chalcopyrite CuGaTe$_2$ by DFT (PBE) => conventional cell volume (Z = 4) 452.8 Å³
orthorhombic Ga2HgLaPd (space group F222) by r2SCAN+SOC => conventional cell volume 417.5 Å³, number of formula units Z 4, volume per atom 20.88 Å³
SrMg2PtSi (space group I4mm) by PET-OMat-S (machine-learned potential) => conventional cell volume 224.8 Å³, number of formula units Z 2
monoclinic Nb$_3$Te$_4$S$_2$ (space group C2/m, #12) by vdW-DF3-opt2 => conventional cell volume 434.2 Å³, number of atoms in the cell 18